Computed values

At the r2SCAN level, Ru<sub>4</sub>AlGe<sub>3</sub> in P4/mmm, tetragonal shows a modulus of elasticity in shear of 65.3 GPa, an E-modulus of 179 GPa, a Poisson ratio of 0.37, a crystallographic density D<sub>x</sub> of 9.99 g/cm3, a bulk modulus of elasticity of 231 GPa and a universal anisotropy index (5G_V/G<sub>R</sub> + K<sub>V</sub>/K<sub>R</sub> − 6) of 3.9. At the r²SCAN+rVV10 level, Sr6IrCu in C2/m shows a reflectance at a wavelength of 450 nm of 45 %, a reflectance at a wavelength of 550 nm of 56 %, a reflectance at a wavelength of 633 nm of 58 % and a reflectance at a wavelength of 650 nm of 58 %. At the r²SCAN+rVV10 level, La3BiNTe in P21/m shows a mean Bader basin volume V<sub>Bader</sub> of La of 27.6 Å^3, a mean Bader basin volume V<sub>Bader</sub> of Bi of 53.5 Å^3, a mean Bader basin volume V<sub>Bader</sub> of N of 17.4 Å^3 and a mean Bader basin volume V<sub>Bader</sub> of Te of 47.6 Å^3. At the HSE06 level, Al<sub>2</sub>CS in I-42d, tetragonal shows a theoretical minimum direct energy gap of 2.52 eV, a crystallographic density D<sub>x</sub> of 2.68 g/cm3 and a formation energy with respect to competing phases of -19 meV/atom. According to r2SCAN, Ce2InGe2 in P4/mbm has a nearest-neighbour Ge–Ge distance of 2.50 Å, a first-neighbor distance r(In–Ge) of 3.04 Å and a first-neighbor distance r(Ce–Ge) of 3.07 Å. According to HSE06, Be on Si's site in 3C-SiC in F-43m (remark: shallow levels aren't counted) has a maximum stable charge of 0 e and a lowest stable charge state of -2 e. At the r2SCAN level, Ba<sub>2</sub>Ir<sub>4</sub>Sn<sub>3</sub>Sb in P-4m2, tetragonal shows a Ba 5p orbital occupancy per atom of 6.0, a centre of gravity of the occupied Ba 5p states with respect to the Fermi energy of -13.22 eV, an Ir 5d orbital occupancy per atom of 8.3, a centre of gravity of the occupied Ir 5d states with respect to the Fermi energy of -2.47 eV, a Sn 5s orbital occupancy per atom of 1.5 and a centre of gravity of the occupied Sn 5s states with respect to the Fermi energy of -7.86 eV. At the r2SCAN level, K<sub>2</sub>C<sub>2</sub>O<sub>4</sub>·H<sub>2</sub>O in C2/c, monoclinic shows a strongest infrared line wavenumber of 3346 cm⁻¹, an intensity of the strongest IR band of 2693 km/mol, a total IR intensity of 7073 km/mol and a highest LO frequency of the IR-active modes of 3407 cm⁻¹. According to r²SCAN+rVV10, InSbSe in Pbam, orthorhombic has a crystallographic density D<sub>x</sub> of 5.77 g/cm3, a formation energy with respect to competing phases of -11 meV/atom and a cohesive energy (E<sub>coh</sub>) of 3.16 eV atom⁻¹. According to r²SCAN+U, Y<sub>2</sub>FeNpO<sub>8</sub> in Cmmm, orthorhombic has a theoretical minimum direct energy gap of 1.08 eV and a theoretical fundamental gap including spin–orbit effects of 0.86 eV. At the r2SCAN level, MgGaAlSe<sub>4</sub> in I-4, tetragonal (remark: signs depend on the cell's orientation) shows a nonlinear optical coefficient d<sub>14</sub> of 17.3 pm/V and a nonlinear optical coefficient d<sub>31</sub> of -1.91 pm/V. At the r²SCAN+rVV10 with HSE06 band edges level, the P-4m2 AlInP<sub>2</sub>(001) [zincblende (100)]/I-42d SiO<sub>2</sub>(001) heterojunction, coincidence cell 2 shows a valence band offset ΔE<sub>v</sub> (positive if lower in SiO<sub>2</sub>) of 3.35 eV and a conduction band offset ΔE<sub>c</sub> (positive if lower in SiO<sub>2</sub>) of -2.30 eV. According to r2SCAN, WMo<sub>3</sub> in P2/m, monoclinic has a resistivity ρ at 300 K of 5.6 μΩ·cm. At the r2SCAN level, La<sub>2</sub>Y<sub>2</sub>Rh<sub>3</sub> in I2<sub>1</sub>3, cubic shows a λ<sub>ep</sub> of 0.63, a Σλ_ν/λ for the three lowest phonon branches (ν = 1–3) of 28 %, a superconducting transition temperature of 1.3 K, a T<sub>c</sub> (anisotropic) of 1.3 K, a McMillan superconducting critical temperature of 1.5 K and an Allen–Dynes T<sub>c</sub> of 1.5 K. According to r²SCAN+rVV10, Fm-3m ScS(100) on Pm-3m TmIn3(100) has a work of interfacial separation of 1.10 J/m^2, a shortest nearest-neighbour distance across the interface of 3.06 Å and a ΔΦ (ScS relative to TmIn<sub>3</sub>) of -1.53 eV. At the r²SCAN+U level, Zn<sub>3</sub>Ni<sub>2</sub>Mn<sub>4</sub>O<sub>12</sub> in C2/c, monoclinic shows a stiffness coefficient c<sub>11</sub> of 244 GPa, a stiffness coefficient c<sub>12</sub> of 144 GPa, a stiffness coefficient c<sub>13</sub> of 157 GPa, a stiffness coefficient c<sub>22</sub> of 252 GPa, a stiffness coefficient c<sub>23</sub> of 152 GPa and a stiffness coefficient c<sub>33</sub> of 245 GPa.